First-principles data

With r2SCAN, we obtain for Li2BaSbH [Cmcm] a VB1–VB2 splitting of 0.27 eV.
Calculations on monoclinic SnTlLiSe2 [C2/m] with r2SCAN+rVV10 yield a VB1–VB2 splitting of 0.41 eV.
Calculations on monoclinic Bi3O4F [C2] with r2SCAN yield a VB1–VB2 splitting of 0.41 eV.
With r2SCAN+U, we obtain for rhombohedral CoGaB2O6 [R-3] a VB1–VB2 splitting of 0.28 eV.
Calculations on monoclinic Cd2Cs2O3 [P21/c] with r2SCAN yield a VB1–VB2 splitting of 0.06 eV.
Calculations on triclinic W2CuSmO8 [P-1] with r2SCAN yield a VB1–VB2 splitting of 0.04 eV.
Calculations on orthorhombic Sr2GeS4 [Ama2] with r2SCAN+rVV10 yield a VB1–VB2 splitting of 0.00 eV.
Calculations on cubic InKFr2Br6 [Fm-3m] with r2SCAN+rVV10 yield a VB1–VB2 splitting of 0.00 eV.
Calculations on orthorhombic Li2NH14B3 [Pnma] with r2SCAN yield a VB1–VB2 splitting of 0.00 eV.
Calculations on orthorhombic La4N2S3 [Pnnm] with r2SCAN yield a VB1–VB2 splitting of 0.00 eV.
Calculations on trigonal Fr3KTe2O6 [P-3m1] with r2SCAN+rVV10 yield a VB1–VB2 splitting of 0.00 eV.
Calculations on C23H13Cl2NO [P-1] with r2SCAN+rVV10 yield a VB1–VB2 splitting of 0.05 eV.